With r2SCAN, we obtain for NiMo2Re2S8 in Imm2 a b-axis hole effective mass of 2.9 m0, a m*_h,a of 3.0 m0 and an effective hole mass along the crystallographic c axis of 5.7 m0.
Calculations on AuLaBaO3 in Cmcm, no. 63 with r2SCAN yield an effective hole mass along the crystallographic c axis of 0.90 m0, a m*_h,a of 8.5 m0 and a b-axis hole effective mass of 12 m0.
Calculations on C12H10Cl2NNaO5 in P-1, no. 2 with r2SCAN+rVV10 yield a m_h at 13° to [100] of 2.0 m0 and a hole effective mass m_h* at 14° from the b* axis of 12 m0.
Calculations on ZrGa2Sr3O8 in P-3m1, no. 164 with r2SCAN yield a m_h* (ab plane) of 5.0 m0 and an effective hole mass along the crystallographic c axis of 18 m0.